When InGaAlSb3 (Cm) is calculated with r²SCAN, the lowest optical phonon at the zone centre (negative if imaginary) is 50.02 cm⁻¹, the mean linear thermal expansion coefficient at 300 K is 5.205 10⁻⁶/K, the mean Grüneisen parameter at 300 K is 0.639, the heat capacity at constant pressure at 300 K is 141.78 J/(mol K) and the entropy at 298.15 K is 229.38 J/(mol K).
We ran r²SCAN on CuGaSn (F-43m) and found that its lowest optical phonon at the zone centre (negative if imaginary) is 127.6 cm⁻¹, its mean linear thermal expansion coefficient at 300 K is 18.60 10⁻⁶/K, its mean Grüneisen parameter at 300 K is 2.054, its heat capacity at constant pressure at 300 K is 75.60 J/(mol K) and its entropy at 298.15 K is 122.04 J/(mol K).